Calculated properties

compound  space group  method  shear elastic modulus [GPa]  E [GPa]  Poisson's ratio ν  mass density [g/cc]  bulk modulus B [GPa]  universal anisotropy index (5G_V/G$_{R}$ + K$_{V}$/K$_{R}$ − 6)
TiNbIn2  P4/mmm  DFT-r2SCAN  57.4  146  0.27  8.01  108  1.7
Bi3 Sn4  R$\bar{3}$m  r²SCAN+rVV10  24.8  63.6  0.28  8.51  48.2  2.3